DFT results

Compound & Symmetry & Theory & Result \\
\hline
SmNiB4 & I4/mmm & DFT (r2SCAN) & shear modulus 153 GPa; modulus of elasticity 363 GPa \\
Cs6TlSb3 & P21/m & r²SCAN+rVV10 & principal component of the electric field gradient at the thallium site 51.3 ×10²¹ V/m²; asymmetry parameter of the electric field gradient at Tl 0.14 \\
Ga7Al5 & C2/m & DFT (r2SCAN) & plasma energy ħω_p 10.18 eV; r.m.s. Fermi speed 13.3 ×10⁵ m/s; figure of merit ρ0λ 6.69 ×10⁻¹⁶ Ω m²; lowest plasma frequency ωp 9.88 eV; ωp,max 10.70 eV; ρ0λ along the best axis 6.17 ×10⁻¹⁶ Ω m² \\
Pd9Au2Bi4 & P-3m1 & DFT (r2SCAN) & absorptive part of the interband relative permittivity at 0.5 eV 64; absorptive part of the interband relative permittivity at 0.75 eV 43; absorptive part of the interband relative permittivity at 1 eV 33; absorptive part of the interband relative permittivity at 1.25 eV 25; absorptive part of the interband relative permittivity at 1.5 eV 21; absorptive part of the interband relative permittivity at 2 eV 20 \\